DFT results

We ran r2SCAN, initial state alone on ZrO(SO4) (space group C2/c) (element: O) and found that its mean O 1s core-electron binding energy (CEBE) neglecting final-state effects is 527.58 eV and its largest initial-state O 1s core-level shift between any two sites is 2.32 eV.